First-principles data

AgRh2Mg3 (Cmmm) was studied in DFT (r2SCAN), where its permittivity at 633 nm (ε1) equals -7.9 and its permittivity at 633 nm (ε2) equals 16. Within DFT (r2SCAN), Sc3C2 (C2/m) (remark: the magnetic order is undecided) is found to have a largest atomic moment of 0.10 μB, a magnetisation of 0.14 T and a size of the spin polarisation at Fermi level of 66 %. Au3Er3Sb4 (I-43d) was studied in DFT (r2SCAN) (remark: without LO-TO splitting), where its top optical phonon equals 178 cm-1. Within DFT (r2SCAN), ZnNi4Ti (F-43m) is found to have an absorption of a small sphere in water (400 to 700 nm) of 14 μm²/μm³ and an absorption of a small sphere in water (700 to 1350 nm) of 3.5 μm²/μm³.